{"compound": "CuGdGe", "space_group": "P6₃/mmc, no. 194", "method": "PET-OMat-S (machine-learned potential)", "remark": "without LO-TO splitting", "highest zone-center phonon [cm⁻¹]": 227}
{"compound": "SnInAu", "space_group": "Ima2, no. 46", "method": "PET-OMat-S (machine-learned potential)", "remark": "without LO-TO splitting", "highest zone-center phonon [cm⁻¹]": 129}
{"compound": "Sn₂Pb₃S₅", "space_group": "R-3m, no. 166", "method": "DFT (PBEsol)", "remark": "without LO-TO splitting", "highest zone-center phonon [cm⁻¹]": 235}
{"compound": "ordered Cs₀.₇₅Rb₀.₂₅Au", "space_group": "Pm-3m, no. 221", "method": "DFT (PBEsol)", "remark": "without LO-TO splitting", "highest zone-center phonon [cm⁻¹]": 64}